Computed values

| Crystal | Space group | System | measured | Method | Remark | Result |
|---|---|---|---|---|---|---|
| K2NaN3H6 | P4_2/m | electrons as charge carriers | - | HSE06 + spin-orbit coupling | - | thermopower at 600 K for a doping level of 1e+18 cm⁻³ -491 μV/K; thermopower at 600 K for a doping level of 1e+19 cm⁻³ -296 μV/K; thermopower at 600 K for a doping level of 1e+20 cm⁻³ -124 μV/K |
| In4BAs2PSb2 | Cm | -1.6% biaxial strain in the (001) plane | - | DFT-r2SCAN | - | lattice constant a 13.82 Å; b-axis lattice constant 4.136 Å; unit-cell parameter c 10.36 Å; crystal density 5.652 g/cm3; mean distance to the closest neighbouring atom 2.426 Å; shortest In–X distance (X in the first shell) 2.535 Å |
| In2Pt2Sr | C2/m | - | - | DFT-r2SCAN | - | strontium electric field gradient (V_zz) -9.13 ×10²¹ V/m²; asymmetry parameter of the electric field gradient at Sr 0.84; modulus of the strontium nuclear quadrupole coupling e²Qq/h 67.3 MHz; highest pure quadrupole resonance frequency of strontium 10.5 MHz; indium electric field gradient (V_zz) -8.74 ×10²¹ V/m²; asymmetry parameter of the electric field gradient at In 0.28 |
| Pd2TiIn | Fm-3m | neutral Pd vacancy, Pd-rich | - | DFT-r2SCAN | - | formation energy without structural relaxation 1.58 eV; total magnetic moment change ΔM 0.0 μB |
| SrRaF4 | I4_1/amd | - | - | DFT-r2SCAN | - | ΔE_hull 28 meV per atom; E_coh per atom 5.26 eV per atom; crystal density 5.72 g/cm3; formation enthalpy with spin-orbit coupling -4.127 eV per atom |
| ScAsO4 | Cmmm | - | - | DFT-r2SCAN | - | formation energy per atom -2.32 eV per atom |
| NiRbO2 | P-1 | - | - | DFT-r2SCAN | - | magnetic moment per atom 0.00 Bohr magnetons per atom |
| NaCl-type lanthanum nitride | - | - | - | r²SCAN + spin-orbit coupling | - | spin-orbit-induced spin splitting in the valence band 0.00 meV; valence-band spin-splitting strength α_v 0.00 eV Å; conduction-electron spin splitting 0.00 meV; conduction band spin splitting parameter α_c 0.00 eV Å |
| Re2PdO8 | Aea2 | - | - | vdW-DF3-opt2 | - | crystal density 5.93 g/cm3 |
| Sn2TiS3Se3 | R3 | -2% [11-20] uniaxial strain | - | HSE06+D3 | - | calculated energy gap 0.59 eV |
| Ga3PdRu2 | P4/mmm | - | - | DFT-r2SCAN | - | average QTAIM charge of Ru -0.61 e; average QTAIM charge of Pd -0.52 e; average QTAIM charge of Ga 0.58 e |
| Zn6SrBa2 | P6/mmm | - | - | DFT-r2SCAN | - | G-modulus 11.8 GPa; Young's modulus 31.7 GPa; Poisson ratio 0.34; crystal density 5.11 g/cm3; inverse volume compressibility 32.8 GPa; universal anisotropy index A^U 0.21 |
| Ga2YGdO6 | Pmc2_1 | - | - | DFT-r2SCAN | - | K_0 198 GPa |
| RuMnCr2N | Amm2 | - | - | DFT-r2SCAN | - | average Bader volume of Cr 10.1 Å3; average Bader volume of Mn 10.2 Å3; average Bader volume of Ru 19.6 Å3; average Bader volume of N 8.9 Å3 |
| C16H16CaO5S | Cmc2_1 | - | - | DFT-HSE06 | - | calculated minimum direct band gap 5.01 eV; calculated band gap including spin-orbit coupling 4.96 eV |
| LiSrBi | Pnma | (100) surface, 8.1 Å film | - | r²SCAN+D4 | doubtful: the cells may differ in a second way, such as a distortion that only some of them made, so their differences needn't come from the stated change | γ_surf 0.80 J/m2 |
| SnZnAuZr | Pmmm | - | - | LDA+SOC | - | calculated energy gap 0.00 eV |
| Mg2Bi3Sb3O14 | R-3m | - | - | DFT-r2SCAN | - | modulus of the antimony nuclear quadrupole coupling e²Qq/h 196 MHz; highest pure quadrupole resonance frequency of antimony 58.3 MHz |
| zinc dibromide | I4_1/acd | Se_Br defect, 32g site at (0.01, -0.0, 0.88) | - | r²SCAN+rVV10 with HSE06 band edges | - | unpaired electron number in the q = +1 state 0.00; unpaired electron number in the q = 0 state 1; unpaired electron number in the q = -1 state 0.00 |
| ZnTi8 | I4/mmm | - | - | DFT-r2SCAN | - | average Bader volume of Ti 16.2 Å3; average Bader volume of Zn 22.5 Å3 |
| mückeite (NiCuBiS3) | - | at T = 600 K | - | DFT-r2SCAN | - | lattice thermal conductivity κ_L in the a direction 1.1 W/(m·K); κ_ph ∥ b 1.5 W/(m·K); lattice thermal conductivity κ_l in the c direction 0.97 W/(m·K) |
| ULa3Rb3Te8 | R-3m | - | - | r²SCAN+rVV10 | - | magnetic moment per atom 0.13 Bohr magnetons per atom |
| Hf5TiIn4 | P4/mmm | - | - | DFT-r2SCAN | - | calculated band gap including spin-orbit coupling 0.00 eV |
| Ni4Zr2HfAs4 | Pm | - | - | DFT-r2SCAN | - | average Bader volume of Hf 13.6 Å3; average Bader volume of Zr 13.7 Å3; average Bader volume of Ni 13.1 Å3; average Bader volume of As 20.7 Å3 |
| NaClO2 | C2/c | - | formation enthalpy -307.02 kJ/mol (298 K) | DFT-r2SCAN | - | formation energy per atom -0.72 eV per atom |
| Ni2Ta | I4/mmm | - | - | DFT-r2SCAN | - | tantalum electric field gradient (V_zz) 3.94 ×10²¹ V/m²; asymmetry parameter of the electric field gradient at Ta 0.00; modulus of the tantalum nuclear quadrupole coupling e²Qq/h 302 MHz; highest pure quadrupole resonance frequency of tantalum 64.7 MHz; nickel electric field gradient (V_zz) -2.30 ×10²¹ V/m²; asymmetry parameter of the electric field gradient at Ni 0.00 |
| Ti2CdS4 | Fd-3m | double counting: fixed, bands: pbesol, kelvin: 600 | - | PBEsol+DMFT at 600 K with a fixed double counting | - | DMFT magnetic-ion character of the band-edge states (lesser of the two edge values, 0 if there is no gap or a broad band defines it) 0.00 % |
| Ag3SbS2Se2 | C2 | - | - | optPBE-vdW | - | formation energy per atom -0.14 eV per atom |
| magnesium orthogermanate | Imma | Mg_Ge defect, at the defect's most favorable μ limit | - | r²SCAN with HSE06 band edges | - | defect formation energy at mid-gap 2.20 eV |
| film of Ti2Ga on Si (110) | - | - | - | DFT-r2SCAN | - | interface energy E_int 0.33 J/m2 |
| La4Ni3O10 | I4/mmm | - | - | r²SCAN+U | has imaginary modes; may be too low, without LO-TO splitting | maximum phonon frequency 660 cm⁻¹ |
| ZnIrTaMg | F-43m | - | - | optPBE-vdW | - | lowest zone-center optical phonon frequency (negative if imaginary) 106.9 cm⁻¹ |